Calculations on BaPt3GeSi (Cmcm) with r2SCAN yield a n(Ba 5p) per atom summed over filled states of 6.0, a mean energy of the filled barium 5p states measured from the Fermi level of -13.68 eV, a n(Pt 5d) per atom summed over filled states of 9.1, a mean energy of the filled platinum 5d states measured from the Fermi level of -3.58 eV, a n(Ge 4s) per atom summed over filled states of 1.5 and a mean energy of the filled germanium 4s states measured from the Fermi level of -9.35 eV.